{"compound": "K4Na2AsP", "space_group": "P-6m2, No. 187", "method": "r²SCAN", "volume of the conventional unit cell [Å³]": 250.2, "number of formula units Z": 1}
{"compound": "ThCo4Si", "space_group": "P-6m2, No. 187", "method": "r²SCAN", "volume of the conventional unit cell [Å³]": 85.56, "number of atoms in the cell": 6}
{"compound": "Pb2CuCdO4", "space_group": "P4/mmm, No. 123", "method": "GGA-PBE", "volume of the conventional unit cell (Z = 1) [Å³]": 137.6, "volume per atom [Å³]": 17.20}
{"compound": "SrAg2SiS3Se", "space_group": "P1, No. 1", "method": "optPBE-vdW", "volume of the conventional unit cell [Å³]": 187.5, "number of atoms in the cell": 8}
{"compound": "Sc6SiS5", "space_group": "C2/m, No. 12", "method": "r²SCAN", "volume of the conventional unit cell [Å³]": 437.0, "number of atoms in the cell": 24}
{"compound": "LuRhAu2", "space_group": "P4/mmm, No. 123", "method": "DFT-LDA", "volume of the conventional unit cell (4 atoms) [Å³]": 67.16}
{"compound": "TiV3Mn4", "space_group": "Pmmm", "method": "r²SCAN", "volume of the conventional unit cell [Å³]": 105.8, "number of formula units Z": 1}
{"compound": "Sr8P5Br", "space_group": "I-4, No. 82", "method": "r²SCAN+rVV10", "volume of the conventional unit cell (Z = 2) [Å³]": 797.4}
{"compound": "W", "method": "DFT-LDA", "volume of the conventional unit cell [Å³]": 30.71, "number of atoms in the cell": 2}
{"compound": "ScCu4Sn", "space_group": "F-43m, No. 216", "method": "optB88-vdW", "volume of the conventional unit cell (24 atoms) [Å³]": 361.4, "volume per atom [Å³]": 15.06}
{"compound": "La2MnRh3As4", "space_group": "P-4m2", "method": "r²SCAN", "volume of the conventional unit cell [Å³]": 189.8, "number of atoms in the cell": 10}
{"compound": "YPt2CdP", "space_group": "P4/nmm, No. 129", "method": "PET-MAD-S 1.6 (machine-learned potential)", "remark": "doubtful: it relaxed to a cell whose proportions differ from the given one's by over 8%", "volume of the conventional unit cell [Å³]": 197.0, "number of atoms in the cell": 10}
{"compound": "CuIn2SbSe2", "space_group": "I-4m2, No. 119", "method": "r²SCAN+SOC", "volume of the conventional unit cell [Å³]": 335.3, "number of formula units Z": 2}
{"compound": "ErPS4", "space_group": "I4_1/amd, No. 141", "method": "GGA-PBEsol", "volume of the conventional unit cell [Å³]": 542.9, "number of atoms in the cell": 24}
{"compound": "AlNiTe2Br2", "space_group": "P-1, No. 2", "method": "rev-vdW-DF2", "volume of the conventional unit cell (12 atoms) [Å³]": 304.0, "volume per atom [Å³]": 25.34}
{"compound": "LuSi2TaO8", "space_group": "I-4, No. 82", "method": "GGA-PBE", "volume of the conventional unit cell [Å³]": 238.6, "number of atoms in the cell": 24, "volume per atom [Å³]": 9.940}
{"compound": "BaCaZn", "space_group": "P2_1/m, No. 11", "method": "PET-OMAD-S (machine-learned potential)", "volume of the conventional unit cell (6 atoms) [Å³]": 216.4, "volume per atom [Å³]": 36.07}
{"compound": "Al4Pb", "space_group": "I4/m, No. 87", "method": "HSE", "volume of the conventional unit cell [Å³]": 198.8, "number of atoms in the cell": 10, "volume per atom [Å³]": 19.88}
{"compound": "Cu2HgSiTe2S2", "space_group": "C2, No. 5", "method": "r²SCAN", "volume of the conventional unit cell [Å³]": 372.6, "number of formula units Z": 2}
{"compound": "ScMgNi", "space_group": "P-62m, No. 189", "method": "r²SCAN", "volume of the conventional unit cell [Å³]": 157.6, "number of formula units Z": 3}
{"compound": "ZnSnO2", "space_group": "P2_1/c, No. 14", "method": "HSE", "volume of the conventional unit cell [Å³]": 271.0, "number of atoms in the cell": 16}
{"compound": "W4Si3C", "space_group": "Fmm2, No. 42", "method": "GGA-PBEsol", "volume of the conventional unit cell (32 atoms) [Å³]": 436.2, "volume per atom [Å³]": 13.63}
{"compound": "BeHg2Te3", "space_group": "P3m1, No. 156", "method": "rev-vdW-DF2", "volume of the conventional unit cell [Å³]": 187.1, "number of formula units Z": 1}
{"compound": "Mg4AuAg2", "space_group": "R-3m", "method": "SevenNet-0 (machine-learned potential)", "volume of the conventional unit cell (hexagonal axes, 21 atoms) [Å³]": 426.3}
{"compound": "Rh21B6Sn2", "space_group": "Fm-3m, No. 225", "method": "GGA-PBEsol", "volume of the conventional unit cell (116 atoms) [Å³]": 1453}
{"compound": "Ca4Ta3NbN8", "space_group": "R-3m", "method": "r²SCAN", "volume of the conventional unit cell (hexagonal axes, 48 atoms) [Å³]": 577.9}
{"compound": "BaLa2Ta2N6", "space_group": "I4/mmm", "method": "r²SCAN", "volume of the conventional unit cell (22 atoms) [Å³]": 355.3}
{"compound": "ordered Sr0.5Ca0.5TiO3", "space_group": "P4/mmm, No. 123", "method": "rigid-ion Morse (force field)", "volume of the conventional unit cell (10 atoms) [Å³]": 117.3, "volume per atom [Å³]": 11.73}
{"compound": "Sb3AsS3", "space_group": "R-3m", "method": "r²SCAN+D3(BJ)", "volume of the conventional unit cell (hexagonal axes) [Å³]": 1050, "number of atoms in the cell": 42, "volume per atom [Å³]": 25.00}
{"compound": "Ni4Pd3In3", "space_group": "P2/m, No. 10", "method": "HISS", "volume of the conventional unit cell [Å³]": 157.0, "number of atoms in the cell": 10}
{"compound": "ordered MgS0.2Te0.8", "space_group": "R3m, No. 160", "method": "DFT-LDA", "volume of the conventional unit cell (hexagonal axes, 30 atoms) [Å³]": 922.7}
{"compound": "ScCoBN", "space_group": "P4/nmm, No. 129", "method": "r²SCAN", "volume of the conventional unit cell (8 atoms) [Å³]": 79.36}